Cr2VTiN4 in Pmmm by TASK => density of states within about 0.2 eV of the Fermi energy 0.466 states/eV per atom, electron spin polarization in an energy window around E_F 58.15 %, maximum local spin moment 3.127 μ_B
HfMo2N in P4/nmm by r²SCAN => density of states within about 0.2 eV of the Fermi energy 0.443 states/eV per atom
Pd3TeS3Se2 in P3m1, cell parameters taken from Pt3TeS3Se2 by r²SCAN+rVV10+SOC => density of states within about 0.2 eV of the Fermi energy 0.317 states/eV per atom
MoTaCN in R3m, cell parameters taken from TaNbCN by r²SCAN => density of states within about 0.2 eV of the Fermi energy 0.365 states/eV per atom, average Fermi velocity 5.544 10⁵ m/s, direction-averaged Drude plasma frequency 5.451 eV, intraband plasma frequency ω_p (E ∥ ab) 6.446 eV, free-carrier plasma energy in the c direction 2.460 eV, orientationally averaged ρλ figure of merit 10.16 10⁻¹⁶ Ω m²
Sn2Al2Se3S in Fmm2, -4.5% uniaxial deformation along [010] by LAK => density of states within about 0.2 eV of the Fermi energy 0.222 states/eV per atom
Rh3Al5 in P-6m2 by rSCAN (remark: doubtful) => density of states within about 0.2 eV of the Fermi energy 0.496 states/eV per atom
D022 Al3Ti in I4/mmm by revTPSS => density of states within about 0.2 eV of the Fermi energy 0.429 states/eV per atom, average Fermi velocity 4.709 10⁵ m/s
PdCaGe in P6_3/mmc by HSE06 => density of states within about 0.2 eV of the Fermi energy 0.403 states/eV per atom